{"formula": "cubic Cs3TeH", "sg": "Pm-3m", "xc": "PBEsol", "conventional cell volume (Z = 1) [Å³]": 194.1}